K2NiF4-type HfSr₂O₄ / rSCAN / cell volume 211.4 Å³ / number of formula units Z 2
orthorhombic ScBN₂ (Cmm2, No. 35) / optB88-vdW / volume of the conventional unit cell (Z = 2) 106.6 Å³
tetragonal Si₂C₃ (I4̄m2, No. 119) / CHGNet 0.3.0 (machine-learned potential) / unit cell volume 190.2 Å³ / number of atoms in the cell 20 / volume per atom 9.508 Å³
orthorhombic Sn₈AuPd (C222, No. 21) / DFT (PBE) / cell volume V 524.9 Å³ / number of formula units Z 2
cubic PtNi₆O₈ (Fm3̄m, No. 225) / r2SCAN meta-GGA / unit cell volume 589.2 Å³ / number of formula units Z 4
tetragonal ThYbB₄C₄ (P4/m, No. 83) / r2SCAN meta-GGA / cell volume (10 atoms) 107.7 Å³
tetragonal Fe₂ThGe₂ (I4/mmm, No. 139) / r2SCAN meta-GGA / unit-cell volume 176.4 Å³ / number of atoms in the cell 10
chalcopyrite CuInS2 (I-42d) / vdW-DF / volume of the conventional unit cell 378.2 Å³ / number of formula units Z 4 / volume per atom 23.64 Å³